Simulation summary

tetragonal Ni9Mn2Mg (P4/mmm) | r2SCAN + spin-orbit coupling | spin magnetization μ₀M: 1.02 T